Simulation summary

r²SCAN gives Cu4Ti11S24 [R-3] an enthalpy of formation of -1.29 eV/atom.
r2SCAN+U predicts that FeLi₂O₃ [P2₁/c, no. 14] has an enthalpy of formation of -1.86 eV/atom.
r²SCAN predicts that InPtSc₂ [Fm-3m, no. 225] has an enthalpy of formation of -0.85 eV/atom.
r²SCAN gives Ca₃InZn₂ [Cmmm, no. 65] an enthalpy of formation of -0.35 eV/atom.
r²SCAN predicts that MnAlB [C2/m] has an enthalpy of formation of -0.20 eV/atom.
PET-MAD-S 1.6 (machine-learned potential) predicts that CaGeHg [P4/nmm, no. 129] has an enthalpy of formation of -0.41 eV/atom.
r²SCAN predicts that Ca2IrSi2 [P4/mbm] has an enthalpy of formation of -0.70 eV/atom.
r²SCAN predicts that Hf₂IrZn [P4/mmm, no. 123] has an enthalpy of formation of -0.61 eV/atom.
SCAN predicts that Br₄GaIn₂Na [P2/m, no. 10] (remark: doubtful: it includes the strain energy of another functional's geometry) has an enthalpy of formation of -1.01 eV/atom.
r²SCAN predicts that Mg3BN3 [P4/mmm] has an enthalpy of formation of -0.99 eV/atom.
r2SCAN+rVV10 gives Cu2Mg3Cl8 [C2/m] an enthalpy of formation of -1.72 eV/atom.
DFT-LDA predicts that ZnCd2HgS4 [P-42m] has an enthalpy of formation of -0.65 eV/atom.
DFT-LDA predicts that Br₈C₁₂N₄S₂ [C2/m, no. 12] (remark: doubtful: it includes the strain energy of another functional's geometry) has an enthalpy of formation of 0.24 eV/atom.
MACE-MPA-0 (machine-learned potential) predicts that ordered Ba₀.₅Sr₀.₅CuSi₂ [C2/m, no. 12] (2/2 SL) has an enthalpy of formation of -0.31 eV/atom.
r²SCAN gives SnNb3Se6 [P6322] an enthalpy of formation of -0.93 eV/atom.
r²SCAN gives AlAu₂Pd₂ [I4/mmm, no. 139] an enthalpy of formation of -0.51 eV/atom.
SevenNet-0 (machine-learned potential) predicts that ordered Ba₀.₇₅Ca₀.₂₅ [P-6m2, no. 187] has an enthalpy of formation of -0.03 eV/atom.
SCAN predicts that In₅IrLa [P4/mmm, no. 123] has an enthalpy of formation of -0.56 eV/atom.
r²SCAN gives O₆OsRa₂Sc [Fm-3m, no. 225] an enthalpy of formation of -2.69 eV/atom.
SevenNet-l3i5 (machine-learned potential) gives Ni₈PtV₂ [C2/m, no. 12] an enthalpy of formation of -0.25 eV/atom.
HSE predicts that BeMg2TeSeS [Cm] has an enthalpy of formation of -1.10 eV/atom.
r²SCAN gives InMg₄Pd₃ [P4/mmm, no. 123] an enthalpy of formation of -0.57 eV/atom.
r²SCAN gives Cr₂O₇Zn [P2₁, no. 4] an enthalpy of formation of -1.69 eV/atom.
r2SCAN+U gives CeI₆In₂Tl [R3, no. 146] an enthalpy of formation of -1.03 eV/atom.
TM gives ordered Hf₀.₈Zr₀.₂Se₁.₆Te₀.₄ [P3m1, no. 156] (remark: doubtful: it includes the strain energy of another functional's geometry) an enthalpy of formation of -1.27 eV/atom.
r2SCAN+D3(BJ) gives AgBaNaSe₂ [Cmme, no. 67] (remark: doubtful: it includes the strain energy of another functional's geometry) an enthalpy of formation of -1.23 eV/atom.
r²SCAN predicts that FeMoRh₁₄ [P4/mmm, no. 123] has an enthalpy of formation of -0.08 eV/atom.
vdW-DF-cx gives VTe2 [P-6m2] (remark: doubtful: it includes the strain energy of another functional's geometry) an enthalpy of formation of -0.28 eV/atom.
r²SCAN gives AgRuAu2 [I-4m2] an enthalpy of formation of 0.36 eV/atom.
OFR2 gives Si₃VW₄ [I4/mcm, no. 140] (remark: doubtful: it includes the strain energy of another functional's geometry) an enthalpy of formation of -0.28 eV/atom.
r2SCAN+rVV10 gives Ag₂AuBaBr₈ [P-1, no. 2] an enthalpy of formation of -0.81 eV/atom.
r2SCAN+rVV10 predicts that Ag₃Br₈Sb [R-3m, no. 166] has an enthalpy of formation of -0.42 eV/atom.